Computed values

Cu4CdZnGe2O8 (P2/c, monoclinic) by r²SCAN → magnetic moment per formula unit 0.00 μB
LaNiCoSn2 (P4/nmm) by vdW-DF (remark: another spin order may be lower) → magnetic moment per formula unit 0.62 μB
BaSnF6 (R-3, rhombohedral) by r²SCAN → total magnetic moment 0.00 μB per formula unit
tulameenite (FePt2Cu) by r²SCAN → net magnetic moment 3.82 μB per formula unit
La2Ir2O (Fd-3m, cubic) by r²SCAN → total spin moment 0.00 μB/formula unit
Ta3Sb2O10F (R3, rhombohedral) by r2SCAN+rVV10 → total spin moment 0.00 μB per formula unit
Co3SiO5 (Pmn21) by r²SCAN → net magnetic moment 0.00 μB/formula unit
CaMgPCl (P63mc) by HSE06 → net moment 0.00 μB/formula unit
Gd2Mo4O15 (P2_1/c, monoclinic) by r2SCAN+U (remark: the magnetic order is undecided) → magnetic moment per formula unit 0.00 μB
Sr2NiO4 (Fd-3m) by PBEsol+SOC → net moment 3.99 μB/formula unit
Li2LaAsI2 (I4/mmm, tetragonal) by r2SCAN+rVV10 → net moment 0.00 μB/formula unit
CoGa2Cl8 (C2/c, monoclinic) by r2SCAN+U+rVV10 → net magnetic moment 0.00 μB per formula unit
MnPd2Pb (Fm-3m) by HSE06 → total magnetic moment 4.65 μB/formula unit
AgCuZnO4 (Imma) by r²SCAN → magnetic moment 0.00 μB per formula unit
YCuO2 (I4/mmm, tetragonal) by r2SCAN+U → magnetic moment 0.00 μB/formula unit
V2Pd2AgAu (C2) by mBEEF (remark: another spin order may be lower) → total magnetic moment 3.80 μB/formula unit
Co3Pd (R-3m, rhombohedral) by r²SCAN → total magnetic moment 5.93 μB/formula unit
monazite-type BiPO4 (P2_1/c, monoclinic) by r²SCAN → magnetic moment 0.00 μB/formula unit
La2ZnMnO6 (C2/m) by r2SCAN+U → total magnetic moment per formula unit 0.00 μB
CoPt (Pmma, orthorhombic) by LDA (remark: not the ground state) → total spin moment 0.00 μB/formula unit
Co3InSn5 (C2/m, monoclinic) by r²SCAN → total spin moment per formula unit 2.05 μB
CrSbO4 (I4_1md, tetragonal) by r2SCAN+U → total magnetic moment 0.00 μB/formula unit
PtGeP (P213) by PBE → net moment 0.00 μB/formula unit
TiPtTe4 (P2/m, monoclinic) by vdW-DF-C09 → magnetic moment 0.00 μB/formula unit
K3HgF6 (P2_1/c, monoclinic) by r²SCAN → net moment 1.0 μB/formula unit
CrGeO4 (I4_1md, tetragonal) by r2SCAN+U → magnetic moment 2.00 μB/formula unit
CoBi2VO6 (C2/c) by r²SCAN (remark: another spin order may be lower) → magnetic moment per formula unit 4.0 μB
Na16W7TeO32 (P-43m, cubic) by r²SCAN → magnetic moment per formula unit 0.00 μB
Ru2NbO6 (Pmmn, orthorhombic) by r²SCAN (remark: the magnetic order is undecided) → total magnetic moment per formula unit 0.00 Bohr magnetons
AgLiMnAsTe4 (I-4) by optB86b-vdW (remark: another spin order may be lower) → magnetic moment per formula unit 3.99 μB
K3Mg2Ti2F13 (I4/mmm, tetragonal) by r2SCAN+U → total magnetic moment per formula unit 0.00 Bohr magnetons
Ba2MgMnO6 (Fm-3m, cubic) by HSE06 → total magnetic moment 1.0 μB per formula unit